monoclinic Cd6S2SeTe3 (#8) by AM05 -> volume of the conventional unit cell (24 atoms) 734.1 Å³